Computed values

lanthanum cerium germanide LaCe2Ge (P21/m, #11)
functional: r²SCAN
energy above the convex hull: 25 meV per atom
cohesive energy Ec: 4.48 eV/atom
DOS at EF: 1.21 per eV per atom
γ_bare: 11.40 mJ/(mol K²)
crystal density: 7.45 g/cm^3

yttrium iron carbide YFeC2 (Amm2, #38)
functional: r²SCAN
energy above the convex hull: 28 meV per atom
cohesive energy Ec: 6.29 eV/atom
DOS at EF: 0.04 per eV per atom
γ_bare: 0.36 mJ/(mol K²)
crystal density: 5.63 g/cm^3

Mg-Zr-Co-Ir compound MgZrCoIr (F-43m, #216)
functional: r²SCAN
energy above the convex hull: 21 meV per atom
cohesive energy Ec: 5.32 eV/atom
DOS at EF: 0.39 per eV per atom
γ_bare: 3.72 mJ/(mol K²)
crystal density: 9.65 g/cm^3
SOC-corrected formation energy: -0.500 eV/atom

Ta-Nb-Mo compound TaNbMo14 (Cmmm, #65)
functional: r²SCAN
energy above the convex hull: 1 meV per atom
cohesive energy Ec: 5.89 eV/atom
DOS at EF: 0.48 per eV per atom
γ_bare: 18.1 mJ/(mol K²)
crystal density: 10.56 g/cm^3
SOC-corrected formation energy: -0.060 eV/atom

cerium plutonium nitride Ce2PuN3 (Immm, #71)
functional: r²SCAN
energy above the convex hull: 10 meV per atom
cohesive energy Ec: 5.91 eV/atom
DOS at EF: 0.61 per eV per atom
γ_bare: 8.64 mJ/(mol K²)
crystal density: 9.83 g/cm^3
SOC-corrected formation energy: -1.667 eV/atom

palladium platinum germanide Pd3Pt3Ge2 (Pmmm, #47)
functional: r²SCAN
energy above the convex hull: 88 meV per atom
cohesive energy Ec: 4.94 eV/atom
DOS at EF: 0.31 per eV per atom
γ_bare: 5.76 mJ/(mol K²)
crystal density: 14.56 g/cm^3
SOC-corrected formation energy: -0.283 eV/atom

yttrium zinc silicide YZnSi (I41md, #109)
functional: r²SCAN
energy above the convex hull: 14 meV per atom
cohesive energy Ec: 4.13 eV/atom
DOS at EF: 0.38 per eV per atom
γ_bare: 2.70 mJ/(mol K²)
crystal density: 5.15 g/cm^3

Mn6O5F7 (C2, #5)
functional: r2SCAN+U
energy above the convex hull: 38 meV per atom
DOS at EF: 0.05 per eV per atom
γ_bare: 2.2 mJ/(mol K²)
crystal density: 4.43 g/cm^3

barium zinc tin germanide Ba2Zn3SnGe4 (P-4m2, #115)
functional: r²SCAN
energy above the convex hull: 61 meV per atom
cohesive energy Ec: 3.10 eV/atom
DOS at EF: 0.20 per eV per atom
γ_bare: 4.7 mJ/(mol K²)
crystal density: 6.29 g/cm^3
SOC-corrected formation energy: -0.378 eV/atom

Mn3Co4Al (I4/mmm)
functional: r²SCAN
energy above the convex hull: 45 meV per atom
cohesive energy Ec: 4.25 eV/atom
DOS at EF: 0.52 per eV per atom
γ_bare: 9.92 mJ/(mol K²)
crystal density: 7.79 g/cm^3

lanthanum molybdenum nitride LaMoN3 (P4mm, #99)
functional: r²SCAN
energy above the convex hull: 20 meV per atom
cohesive energy Ec: 5.87 eV/atom
DOS at EF: 0.10 per eV per atom
γ_bare: 1.15 mJ/(mol K²)
crystal density: 6.71 g/cm^3

titanium rhodium germanide Ti3RhGe2 (Immm, #71)
functional: r²SCAN
energy above the convex hull: 36 meV per atom
cohesive energy Ec: 5.29 eV/atom
DOS at EF: 0.78 per eV per atom
γ_bare: 11.10 mJ/(mol K²)
crystal density: 6.91 g/cm^3

Y-Mg-Ag-Al compound YMgAgAl (F-43m, #216)
functional: r²SCAN
energy above the convex hull: 65 meV per atom
cohesive energy Ec: 3.38 eV/atom
DOS at EF: 0.33 per eV per atom
γ_bare: 3.08 mJ/(mol K²)
crystal density: 4.90 g/cm^3

Ir-Pd-Pt compound IrPdPt6 (P4/mmm, #123)
functional: r²SCAN
energy above the convex hull: 37 meV per atom
cohesive energy Ec: 5.64 eV/atom
DOS at EF: 1.42 per eV per atom
γ_bare: 26.80 mJ/(mol K²)
crystal density: 20.18 g/cm^3

half-Heusler NbCoSb
functional: r²SCAN
energy above the convex hull: 159 meV per atom
cohesive energy Ec: 4.76 eV/atom
DOS at EF: 1.14 per eV per atom
γ_bare: 8.07 mJ/(mol K²)
crystal density: 8.64 g/cm^3
SOC-corrected formation energy: -0.194 eV/atom
lab value: density 8.866 g/cm³ (half-Heusler, polycrystal, from lattice constant, hot pressed at 1100 C, X-ray density)

scandium cobalt nickel boride ScCoNiB2 (I-4m2, #119)
functional: r²SCAN
energy above the convex hull: 0.0 meV per atom
cohesive energy Ec: 5.75 eV/atom
DOS at EF: 0.36 per eV per atom
γ_bare: 4.25 mJ/(mol K²)
crystal density: 6.09 g/cm^3

lanthanum gallium silicide La2Ga2Si (C2/m, #12)
functional: r²SCAN
energy above the convex hull: 60 meV per atom
cohesive energy Ec: 4.40 eV/atom
DOS at EF: 0.60 per eV per atom
γ_bare: 7.05 mJ/(mol K²)
crystal density: 5.94 g/cm^3

Y2GaAl3 (Pmm2)
functional: r²SCAN
energy above the convex hull: 35 meV per atom
cohesive energy Ec: 4.24 eV/atom
DOS at EF: 0.38 per eV per atom
γ_bare: 5.34 mJ/(mol K²)
crystal density: 4.37 g/cm^3

Ca-Ir-Al compound Ca3Ir4Al7 (C2/m, #12)
functional: r²SCAN
energy above the convex hull: 113 meV per atom
cohesive energy Ec: 4.99 eV/atom
DOS at EF: 0.41 per eV per atom
γ_bare: 13.6 mJ/(mol K²)
crystal density: 7.01 g/cm^3
SOC-corrected formation energy: -0.700 eV/atom

Ta-Nb-Au compound TaNb2Au (Cmmm, #65)
functional: r²SCAN
energy above the convex hull: 17 meV per atom
cohesive energy Ec: 6.18 eV/atom
DOS at EF: 0.66 per eV per atom
γ_bare: 6.24 mJ/(mol K²)
crystal density: 13.21 g/cm^3
SOC-corrected formation energy: -0.135 eV/atom

AgTeSe (R3m, #160)
functional: r2SCAN+rVV10
energy above the convex hull: 47 meV per atom
cohesive energy Ec: 2.82 eV/atom
DOS at EF: 0.45 per eV per atom
γ_bare: 3.21 mJ/(mol K²)
crystal density: 6.38 g/cm^3
SOC-corrected formation energy: -0.025 eV/atom

lanthanum rhodium silicide La2RhSi3 (Fmmm, #69)
functional: r²SCAN
energy above the convex hull: 7 meV per atom
cohesive energy Ec: 5.53 eV/atom
DOS at EF: 0.25 per eV per atom
γ_bare: 3.54 mJ/(mol K²)
crystal density: 5.92 g/cm^3

Ti-Cu-Zn-Ga compound TiCu4ZnGa2 (P4/mmm, #123)
functional: r²SCAN
energy above the convex hull: 72 meV per atom
cohesive energy Ec: 3.59 eV/atom
DOS at EF: 0.32 per eV per atom
γ_bare: 6.16 mJ/(mol K²)
crystal density: 8.02 g/cm^3

Th2Re2Si2C (C2/m, #12)
functional: r²SCAN
energy above the convex hull: 0.0 meV per atom
cohesive energy Ec: 6.93 eV/atom
DOS at EF: 0.27 per eV per atom
γ_bare: 4.48 mJ/(mol K²)
crystal density: 11.57 g/cm^3
SOC-corrected formation energy: -0.654 eV/atom

Sr3In2Sn (Cmmm)
functional: r²SCAN
energy above the convex hull: 96 meV per atom
cohesive energy Ec: 2.83 eV/atom
DOS at EF: 0.30 per eV per atom
γ_bare: 4.26 mJ/(mol K²)
crystal density: 5.08 g/cm^3
SOC-corrected formation energy: -0.595 eV/atom

Ba2LaF8 (Immm)
functional: r²SCAN
energy above the convex hull: 59 meV per atom
cohesive energy Ec: 5.24 eV/atom
DOS at EF: 0.44 per eV per atom
γ_bare: 11.3 mJ/(mol K²)
crystal density: 5.54 g/cm^3

Y4W2Al3C3 (C2/c)
functional: r²SCAN
energy above the convex hull: 74 meV per atom
cohesive energy Ec: 5.91 eV/atom
DOS at EF: 0.45 per eV per atom
γ_bare: 12.7 mJ/(mol K²)
crystal density: 6.59 g/cm^3
SOC-corrected formation energy: -0.403 eV/atom

europium lutetium selenide EuLu2Se3 (P-3m1, #164)
functional: r²SCAN
energy above the convex hull: 18 meV per atom
cohesive energy Ec: 5.04 eV/atom
DOS at EF: 0.36 per eV per atom
γ_bare: 5.04 mJ/(mol K²)
crystal density: 8.56 g/cm^3

La-Al-Sn compound La3Al4Sn2 (C2/m, #12)
functional: r²SCAN
energy above the convex hull: 0.0 meV per atom
cohesive energy Ec: 4.28 eV/atom
DOS at EF: 0.34 per eV per atom
γ_bare: 7.29 mJ/(mol K²)
crystal density: 5.31 g/cm^3
SOC-corrected formation energy: -0.656 eV/atom

Y4PTe3 (I4/mmm, #139)
functional: r2SCAN+rVV10
energy above the convex hull: 79 meV per atom
cohesive energy Ec: 5.18 eV/atom
DOS at EF: 0.39 per eV per atom
γ_bare: 7.28 mJ/(mol K²)
crystal density: 5.80 g/cm^3
SOC-corrected formation energy: -1.624 eV/atom

La-Ag-Zn compound La6AgZn3 (P21/m, #11)
functional: r²SCAN
energy above the convex hull: 39 meV per atom
cohesive energy Ec: 3.31 eV/atom
DOS at EF: 0.95 per eV per atom
γ_bare: 22.4 mJ/(mol K²)
crystal density: 6.72 g/cm^3

Bi2Nb3S6 (P63/mcm)
functional: r²SCAN
energy above the convex hull: 0.0 meV per atom
cohesive energy Ec: 4.84 eV/atom
DOS at EF: 0.34 per eV per atom
γ_bare: 8.8 mJ/(mol K²)
crystal density: 5.87 g/cm^3
SOC-corrected formation energy: -1.062 eV/atom